Calculated properties

* wurtzite AlAs: PBE+D3(BJ) cell volume V 91.29 Å³, number of formula units Z 2, volume per atom 22.82 Å³